Simulation summary

r2SCAN+D3(BJ) run on t-Se finished: unit cell volume = 81.01 Å³, number of atoms in the cell = 3, volume per atom = 27.00 Å³
PET-OMat-S (machine-learned potential) run on monoclinic WAs₂ [C2/m] finished: unit cell volume (Z = 4) = 208.4 Å³